Computed values

We ran r2SCAN with spin–orbit coupling on electrons in Ag3SiF7 in Cm and found that its thermoelectric power (TEP) at 300 K with doping of 1e+18 per cubic centimetre is -430 μV/K, its thermoelectric power (TEP) at 300 K with doping of 1e+19 per cubic centimetre is -238 μV/K and its thermoelectric power (TEP) at 300 K with doping of 1e+20 per cubic centimetre is -82 μV/K.
We ran r2SCAN with spin–orbit coupling on electrons as charge carriers in Al2GaScO6 in C2/c, No. 15 and found that its thermoelectric power (TEP) at 300 K with doping of 1e+18 per cubic centimetre is -397 μV/K, its thermoelectric power (TEP) at 300 K with doping of 1e+19 per cubic centimetre is -208 μV/K, its thermoelectric power (TEP) at 300 K with doping of 1e+20 per cubic centimetre is -81 μV/K and its thermoelectric power (TEP) at 300 K with doping of 1e+21 per cubic centimetre is -86 μV/K.
When p-type carriers in CaHI in P4/nmm, No. 129 is calculated with r2SCAN with spin–orbit coupling, the thermoelectric power (TEP) at 300 K with doping of 1e+18 per cubic centimetre is 487 μV/K, the thermoelectric power (TEP) at 300 K with doping of 1e+19 per cubic centimetre is 292 μV/K, the thermoelectric power (TEP) at 300 K with doping of 1e+20 per cubic centimetre is 124 μV/K and the thermoelectric power (TEP) at 300 K with doping of 1e+21 per cubic centimetre is 40 μV/K.
When p-type carriers in In3Cs2 in I4/mmm, No. 139 is calculated with HSE06 with spin–orbit coupling, the thermoelectric power (TEP) at 300 K with doping of 1e+18 per cubic centimetre is -43 μV/K, the thermoelectric power (TEP) at 300 K with doping of 1e+19 per cubic centimetre is 260 μV/K, the thermoelectric power (TEP) at 300 K with doping of 1e+20 per cubic centimetre is 106 μV/K and the thermoelectric power (TEP) at 300 K with doping of 1e+21 per cubic centimetre is 21 μV/K.
When electrons as charge carriers in SrP3 in C2/m, No. 12 is calculated with r2SCAN with spin–orbit coupling (remark: The undoped crystal's own electrons and holes change the coefficient by 10 μV/K or more up to 10¹⁹ per cm³ at 300 K, up to 10¹⁹ at 600 K and up to 10²⁰ at 900 K, and the second set's often at heavier doping and lower temperature too. Those values, of which some even have their sign reversed, hang on the gap, and on giving electrons and holes the same relaxation time. r2SCAN can close a real gap. HSE06 gives these bands a gap of 0.31 eV), the thermoelectric power (TEP) at 300 K with doping of 1e+18 per cubic centimetre is 13 μV/K, the thermoelectric power (TEP) at 300 K with doping of 1e+19 per cubic centimetre is -78 μV/K and the thermoelectric power (TEP) at 300 K with doping of 1e+20 per cubic centimetre is -60 μV/K.
When holes in Sr3Al2Ge2 in Immm is calculated with r2SCAN with spin–orbit coupling (remark: The undoped crystal's own electrons and holes change the coefficient by 10 μV/K or more up to 10²¹ per cm³ at 300 K, up to 10²¹ at 600 K and up to 10²¹ at 900 K, and the second set's often at heavier doping and lower temperature too. Those values, of which some even have their sign reversed, hang on the overlap, and on giving electrons and holes the same relaxation time. r2SCAN can close a real gap. HSE06 gives these bands no gap), the thermoelectric power (TEP) at 300 K with doping of 1e+18 per cubic centimetre is -2 μV/K, the thermoelectric power (TEP) at 300 K with doping of 1e+19 per cubic centimetre is -2 μV/K, the thermoelectric power (TEP) at 300 K with doping of 1e+20 per cubic centimetre is -2 μV/K and the thermoelectric power (TEP) at 300 K with doping of 1e+21 per cubic centimetre is -6 μV/K.
When electrons as charge carriers in BiCaO3 in P21/c, No. 14 is calculated with r2SCAN with spin–orbit coupling (remark: The undoped crystal's own electrons and holes change the coefficient by 10 μV/K or more up to 10¹⁸ per cm³ at 900 K, and the second set's often at heavier doping and lower temperature too. Those values hang on the gap, and on giving electrons and holes the same relaxation time. r2SCAN usually makes a gap too narrow. HSE06 gives these bands a gap of 1.44 eV), the thermoelectric power (TEP) at 300 K with doping of 1e+18 per cubic centimetre is -447 μV/K, the thermoelectric power (TEP) at 300 K with doping of 1e+19 per cubic centimetre is -256 μV/K, the thermoelectric power (TEP) at 300 K with doping of 1e+20 per cubic centimetre is -112 μV/K and the thermoelectric power (TEP) at 300 K with doping of 1e+21 per cubic centimetre is -49 μV/K.
We ran r2SCAN with spin–orbit coupling on p-type carriers in Hg3SeS2 in Cc, No. 9 (remark: The undoped crystal's own electrons and holes change the coefficient by 10 μV/K or more up to 10¹⁹ per cm³ at 300 K, up to 10²⁰ at 600 K and up to 10²⁰ at 900 K, and the second set's often at heavier doping and lower temperature too. Those values, of which some even have their sign reversed, hang on the overlap, and on giving electrons and holes the same relaxation time. r2SCAN can close a real gap) and found that its thermoelectric power (TEP) at 300 K with doping of 1e+18 per cubic centimetre is -31 μV/K, its thermoelectric power (TEP) at 300 K with doping of 1e+19 per cubic centimetre is 102 μV/K, its thermoelectric power (TEP) at 300 K with doping of 1e+20 per cubic centimetre is 172 μV/K and its thermoelectric power (TEP) at 300 K with doping of 1e+21 per cubic centimetre is 52 μV/K.
When p-type carriers in AuSbF6 in Fm-3m, No. 225 is calculated with HSE06 with spin–orbit coupling, the thermoelectric power (TEP) at 300 K with doping of 1e+18 per cubic centimetre is 783 μV/K, the thermoelectric power (TEP) at 300 K with doping of 1e+19 per cubic centimetre is 585 μV/K, the thermoelectric power (TEP) at 300 K with doping of 1e+20 per cubic centimetre is 386 μV/K and the thermoelectric power (TEP) at 300 K with doping of 1e+21 per cubic centimetre is 187 μV/K.
When electrons as charge carriers in Be2MgSe3 in Cc, No. 9 is calculated with r2SCAN with spin–orbit coupling, the thermoelectric power (TEP) at 300 K with doping of 1e+18 per cubic centimetre is -374 μV/K, the thermoelectric power (TEP) at 300 K with doping of 1e+19 per cubic centimetre is -186 μV/K and the thermoelectric power (TEP) at 300 K with doping of 1e+20 per cubic centimetre is -69 μV/K.
When electrons as charge carriers in NbCu2AgSe4 in P-42m, No. 111 is calculated with HSE06 with spin–orbit coupling, the thermoelectric power (TEP) at 300 K with doping of 1e+18 per cubic centimetre is -503 μV/K, the thermoelectric power (TEP) at 300 K with doping of 1e+19 per cubic centimetre is -307 μV/K, the thermoelectric power (TEP) at 300 K with doping of 1e+20 per cubic centimetre is -134 μV/K and the thermoelectric power (TEP) at 300 K with doping of 1e+21 per cubic centimetre is -71 μV/K.
We ran r2SCAN with spin–orbit coupling on electrons as charge carriers in ordered Sb2Se2.25S0.75 in P-1, No. 2 (remark: The undoped crystal's own electrons and holes change the coefficient by 10 μV/K or more up to 10¹⁸ per cm³ at 900 K, and the second set's often at heavier doping and lower temperature too. Those values hang on the gap, and on giving electrons and holes the same relaxation time. r2SCAN usually makes a gap too narrow. In the DFT code and without spin-orbit coupling, HSE06 gives these bands a gap of 1.48 eV) and found that its thermoelectric power (TEP) at 300 K with doping of 1e+18 per cubic centimetre is -501 μV/K, its thermoelectric power (TEP) at 300 K with doping of 1e+19 per cubic centimetre is -304 μV/K, its thermoelectric power (TEP) at 300 K with doping of 1e+20 per cubic centimetre is -121 μV/K and its thermoelectric power (TEP) at 300 K with doping of 1e+21 per cubic centimetre is -22 μV/K.